DFT results

r2SCAN predicts that a neutral Mg-site vacancy (site 3 of 3) in Mg₃YPd₄ in P4/mmm (32-atom cell, from the pure elements) has a formation energy of 2.6 eV.

r2SCAN gives a neutral Se-site vacancy in stannite Cu₂HgSnSe₄ in I-42m (Se-rich) a formation energy of 1.6 eV.

r2SCAN predicts that a neutral Ga-site vacancy in Al₃GaSb₃As in R3m (32-atom cell, from the pure elements) has a formation energy of 2.9 eV.

mBEEF gives a neutral Se interstitial in Sn4PtSe10 in P-3m1 (45-atom cell, from the pure elements) (remark: doubtful: it includes the strain energy of another functional's geometry) a formation energy of 1.8 eV.

r²SCAN+SOC predicts that a neutral Zn-site vacancy (site 1 of 3) in Sr₅Zn₆ in Cmmm (33-atom cell, Sr-rich) (remark: doubtful: it includes the strain energy of another functional's geometry) has a formation energy of 0.3 eV.

PBEsol predicts that a neutral Pt-site vacancy (site 5 of 5) in Y₂Pt₈P in Cm (33-atom cell, from the pure elements) has a formation energy of 1.9 eV.

LDA predicts that a neutral Mg-site vacancy (7-fold site) in Mg₈Pd₂Sn₃ in Cmmm (26-atom cell, from the pure elements) has a formation energy of 1.3 eV.

r2SCAN gives a neutral N-site vacancy in YbSiN₂ in I-42d (N-rich) a formation energy of 4.4 eV.

r2SCAN predicts that a neutral S-site vacancy in NaSbS₂ in C2/m (S-rich) has a formation energy of 1.9 eV.

HSE06+D3(BJ) predicts that a neutral Se antisite on the Al site in InAlSe₃ in Cmc2₁ (30-atom cell, from the pure elements) (remark: doubtful: it includes the strain energy of another functional's geometry) has a formation energy of 3.7 eV.

PBEsol predicts that a neutral Zn antisite on the In site in YZnIn₂ in P4/mmm (32-atom cell, from the pure elements) has a formation energy of 0.4 eV.

PET-MAD-S 1.6 (machine-learned potential) predicts that a neutral Ta-site vacancy in TaC in I4/mmm (under -1.6% of biaxial strain in the (001) plane, 32-atom cell, C-rich) has a formation energy of 2.3 eV.

r2SCAN gives a neutral Ru-site vacancy in RuAsO₄ in I4₁md (24-atom cell, from the pure elements) a formation energy of 3.5 eV.

r2SCAN gives a neutral N-site vacancy in Ca₇TiN₆ in Ibam (N-rich) a formation energy of 2.9 eV.

r²SCAN+D3(BJ)-ATM gives a neutral P-site vacancy (site 3 of 3) in In₅N₂P₃ in Cm (30-atom cell, from the pure elements) a formation energy of 2.2 eV.

vdW-DF3-opt2 gives a neutral Sb-site vacancy (site 2 of 3) in In₂PSb in P3m1 (36-atom cell, from the pure elements) (remark: doubtful: it includes the strain energy of another functional's geometry) a formation energy of 1.1 eV.

HSE06 gives a neutral Na-site vacancy (site 1 of 2) in Na₂LiRhCl₆ in R3 (30-atom cell, from the pure elements) (remark: doubtful: it includes the strain energy of another functional's geometry) a formation energy of 4.7 eV.

HSE06 gives a neutral N-site vacancy (site 7 of 8) in YInAl₆N₈ in Pm (32-atom cell, from the pure elements) (remark: doubtful: it includes the strain energy of another functional's geometry) a formation energy of 5.6 eV.

r2SCAN predicts that a neutral Ge vacancy in TaGe2 in P6222 (Ge-rich) has a formation energy of 0.9 eV.

PBEsol gives a neutral Rb antisite on the Fr site in FrRbSb₃ in Fmmm (30-atom cell, from the pure elements) (remark: doubtful: it relaxed to a cell whose proportions differ from the given one's by over 8%) a formation energy of 0.0 eV.

r2SCAN gives a neutral Ga antisite on the Ir site in BaIrGa₆ in P4/mmm (32-atom cell, from the pure elements) a formation energy of 1.0 eV.

rVV10 gives a neutral S-site vacancy (site 1 of 4) in Zr₂NbMoS₈ in Imm2 (24-atom cell, from the pure elements) a formation energy of 2.8 eV.

r2SCAN gives a neutral Ge-site vacancy in Ti₄Ge₂N₃ in R-3m (Ge-rich) a formation energy of 0.0 eV.

PBEsol gives a neutral C interstitial in Mg₂YSnN in P4/mmm (30-atom cell, from the pure elements) a formation energy of 2.5 eV.

PBEsol predicts that a neutral Ta antisite on the Zn site (next to 6 Zn and 8 Zr) in Zr₅TaZn₄ in P4/mmm (40-atom cell, from the pure elements) has a formation energy of 0.8 eV.

TM predicts that a neutral Al-site vacancy (2-fold site) in BaPd₂Al₉ in P6/mmm (24-atom cell, from the pure elements) (remark: doubtful: it includes the strain energy of another functional's geometry) has a formation energy of 0.5 eV.

MS-PBEl gives a neutral Ga antisite on the Si site (site 2 of 2) in CuGaSi₂O₆ in R3 (40-atom cell, from the pure elements) (remark: doubtful: it includes the strain energy of another functional's geometry) a formation energy of 1.9 eV.

optB88-vdW gives the neutral Pt self-interstitial in Pt₅S₄Se₆ in P-3m1 (60-atom cell, from the pure elements) (remark: doubtful: it includes the strain energy of another functional's geometry) a formation energy of 1.6 eV.

LDA gives the neutral Y self-interstitial in CaYSeS in R3m (28-atom cell, from the pure elements) (remark: doubtful: it includes the strain energy of another functional's geometry) a formation energy of 4.1 eV.

PBEsol predicts that a neutral Hf antisite on the Rh site (site 2 of 3) in La₂HfRh₄Ge₃ in P-4m2 (30-atom cell, from the pure elements) has a formation energy of 1.5 eV.

HSE06 gives a neutral Ta-on-Zn antisite in TaPd9Zn2 in P4/mmm (48-atom cell, from the pure elements) (remark: doubtful: it includes the strain energy of another functional's geometry) a formation energy of -1.6 eV.

r2SCAN gives a neutral Sn antisite on the Pt site (site 2 of 5) in Pt₁₂GaSn₃ in P4/mmm (32-atom cell, from the pure elements) a formation energy of 2.7 eV.